First-principles data

Be3SiB2 (Ia-3) by r2SCAN+rVV10 → magnetic moment 0.00 μB per formula unit
MgBeTe2 (I-42d) by r2SCAN+rVV10 → magnetic moment 0.00 μB per formula unit
ThAsTe (No. 129) by r2SCAN+rVV10 → magnetic moment 0.00 μB per formula unit
Sb$_{2}$TeI (No. 166) by r2SCAN+rVV10 → magnetic moment 0.00 μB per formula unit
CdMnSSe (No. 8) by WC → magnetic moment 0.00 μB per formula unit
Mg3Ta2O8 (C2/c) by HSE06 → magnetic moment 0.00 μB per formula unit
FePt$_{2}$ (No. 139) by HSE12s → magnetic moment 4.24 μB per formula unit
KVO$_{2}$F$_{2}$ (No. 11) by r2SCAN+rVV10 → magnetic moment 0.00 μB per formula unit
Fe$_{3}$RuSi$_{4}$ (No. 229) by r2SCAN → magnetic moment 0.00 μB per formula unit
Ba$_{2}$Sr$_{2}$AsPH$_{2}$ (No. 4) by r2SCAN+rVV10 → magnetic moment 0.00 μB per formula unit
FeCo$_{3}$Al$_{2}$ (No. 123) by PBEsol → magnetic moment 5.11 μB per formula unit
silver sulfoiodide (No. 26) by rev-vdW-DF2 → magnetic moment 0.00 μB per formula unit
C14 Laves phase TiFe$_{2}$ by WC → magnetic moment 1.10 μB per formula unit
Pt3Ni3Zn2 (Pmmm) by mBEEF (remark: another spin order may be lower) → magnetic moment 2.68 μB per formula unit
RbLaO$_{2}$ (No. 166) by r2SCAN+U → magnetic moment 0.00 μB per formula unit
Na$_{3}$Mn$_{3}$BiP$_{2}$ (No. 12) by r2SCAN → magnetic moment 0.00 μB per formula unit
LiMgZrF6 (P312) by r2SCAN → magnetic moment 0.00 μB per formula unit
NaPrSnSe3 (Imm2) by r2SCAN+rVV10 (remark: 4f moments left out) → magnetic moment 0.00 μB per formula unit
L11 CoPt (R-3m) by r2SCAN → magnetic moment 2.22 μB per formula unit
Mn$_{2}$FeCo$_{2}$Ni$_{7}$ (No. 6) by r2SCAN (remark: another spin order may be lower) → magnetic moment 18.53 μB per formula unit
YbCuGe (No. 194) by r2SCAN → magnetic moment 0.00 μB per formula unit
Y$_{2}$Si (No. 38) by r2SCAN (remark: the magnetic order is undecided) → magnetic moment 0.52 μB per formula unit
LiAsF$_{6}$·3H$_{2}$O (No. 186) by r2SCAN+rVV10 → magnetic moment 0.00 μB per formula unit
Li$_{9}$Fe$_{6}$V(PO$_{4}$)$_{8}$ (No. 6) by r2SCAN+U (remark: the magnetic order is undecided) → magnetic moment 2.00 μB per formula unit